Computed values

Task: estimate the HSE06 result for an O vacancy in C$_{20}$H$_{14}$O$_{2}$ in P$\bar{1}$, triclinic.
Answer: (+/0) donor level above the valence band 1.29 eV and (+/0) donor level below the conduction band 2.29 eV

Task: estimate the HSE06 result for a native O interstitial in Al$_{2}$HfO$_{5}$ glass (mean over sites) (remark: this method failed its lab check; a learned potential made the glass; the carrier often lies away from the defect).
Answer: (+/0) donor level above the valence band 1.00 eV and (+/0) donor level below the conduction band 4.73 eV

Q: What does HSE06 give for C in an interstitial position in tungstia in P2$_{1}$/c, monoclinic?
A: The (4+/3+) transition level above the valence band is 2.44 eV and the (4+/3+) transition level below the conduction band is 0.64 eV.

Task: estimate the DD-RSH-CAM result for a S vacancy in HgCd$_{3}$S$_{4}$ in P$\bar{4}$3m, cubic.
Answer: (2+/0) transition level above the valence band 1.45 eV and (2+/0) transition level below the conduction band 0.66 eV

Task: estimate the HSE06 result for Sb on Zr's site in ZrO2 in Pca21.
Answer: (+/−) transition level above the valence band 3.23 eV and (+/−) transition level below the conduction band 2.27 eV

Task: estimate the HSE06 result for Ti in an interstitial position in Si$_{2}$(CN$_{2}$)N$_{2}$ in Aea2, orthorhombic.
Answer: (3+/2+) triple donor level above the valence band 0.53 eV, (3+/2+) triple donor level below the conduction band 5.26 eV, (2+/+) double donor level above the valence band 2.22 eV, (2+/+) double donor level below the conduction band 3.57 eV, (+/0) donor level above the valence band 2.86 eV and (+/0) donor level below the conduction band 2.94 eV

Task: estimate the r2SCAN with HSE06 band edges result for Li substituting for Zn in wurtzite-stannite CZGeS.
Answer: (0/−) acceptor level above the valence band 0.09 eV and (0/−) acceptor level below the conduction band 1.68 eV

Q: What does r2SCAN+rVV10 with HSE06 band edges give for a native K interstitial in K$_{2}$AuP in Cmcm, orthorhombic?
A: The (+/0) donor level above the valence band is 1.46 eV and the (+/0) donor level below the conduction band is 0.03 eV.